Calculations on C2H5ClN4 in P21/c with r2SCAN+rVV10 yield a formation energy of -0.13 eV/atom.

With mBEEF, we obtain for rhombohedral Hf3IrZr2 in R-3m a formation energy of -0.42 eV/atom.